{"formula": "trigonal hafnium zirconium tin carbide HfZr3Sn2C2", "sg": "P3m1", "xc": "r2SCAN", "bulk modulus [GPa]": 139}
{"formula": "CrB-type GaLu", "xc": "r2SCAN", "bulk modulus [GPa]": 79}